Simulation summary

Within EAM (force field), CoNi₂Al₃ (space group P-3m1) is found to have a cell volume V of 68.73 Å³ and a number of formula units Z of 1.
W₂Ir₄CuNi (space group P4/nmm) was studied in MACE-MPA-0 (machine-learned potential), where its cell volume V equals 225.1 Å³ and its number of formula units Z equals 2.
Within GGA-PBEsol, TiSi2-type RuAl₂ is found to have a cell volume V (Z = 8) of 330.1 Å³ and a volume per atom of 13.76 Å³.
Li₃TaO₄ (space group Pmn2₁) was studied in PET-OMat-S+D3(BJ) (machine-learned potential), where its cell volume V (16 atoms) equals 177.5 Å³.
Within r²SCAN, Zr₂O₂SeS (space group P4mm) is found to have a cell volume V of 86.46 Å³ and a number of atoms in the cell of 6.
Within r2SCAN+rVV10, CsAlI₄ (space group Pnma) is found to have a cell volume V (Z = 4) of 1111 Å³.
Within r2SCAN+rVV10, HfNS (space group P-3m1) is found to have a cell volume V of 92.28 Å³ and a number of atoms in the cell of 6.
Within HSE06+D3, Li₂EuGeS₄ (space group I-42m) is found to have a cell volume V of 312.2 Å³ and a number of formula units Z of 2.